Calculated properties

TiTaCo2Ir2Zn2 (P-4m2) by r²SCAN -> avg. Bader charge (Ti) 1.51 e, avg. Bader charge (Ta) 1.46 e, avg. Bader charge (Co) -0.20 e, avg. Bader charge (Ir) -1.59 e, avg. Bader charge (Zn) 0.30 e
PdAgAu2 (P4/mmm) by r²SCAN -> avg. Bader charge (Pd) 0.00 e, avg. Bader charge (Ag) 0.28 e, avg. Bader charge (Au) -0.14 e